Computed values

CuSn₄(101) surface [P4/nbm], 6.4 Å slab by HSEsol => density of states within about 0.2 eV of the Fermi level 0.385 states/eV per atom
CrFe₄Mn₃Ti₃Zr [R3m] by r2SCAN => formation energy -0.12 eV per atom